DFT results

CuFeSb (space group No. 129), (101) slab, Cu termination above Fe by DFT (r2SCAN) -> outward shift δz of outer Cu atoms with respect to mid-slab -0.33 angstrom
CuZn2AlTe4 (space group I-42m), Li on Zn's site, in the growth that favours it most by r2SCAN+rVV10 with HSE06 band edges -> defect formation energy with EF halfway between the VBM and CBM -0.26 eV